Task: estimate the DFT (r2SCAN) result for Cr1 H6 Na1 Rb2 (Fm3̄m, No. 225).
Answer: conventional cell volume (40 atoms) 583.6 Å³

Q: What does optPBE-vdW give for Br6 Cs2 K1 Mo1 (Fm3̄m, No. 225)?
A: The conventional cell volume (40 atoms) is 1504 Å³ and the volume per atom is 37.61 Å³.

Q: What does hybrid DFT (HSE06) give for Ag3 Cu3 Ge6 P12 Sn4 (R3m, No. 160)?
A: The conventional cell volume (hexagonal axes, Z = 3) is 1677 Å³.

Task: estimate the DFT (PBEsol) result for AlZrSiN (P63mc).
Answer: conventional cell volume (Z = 2) 107.1 Å³ and volume per atom 13.38 Å³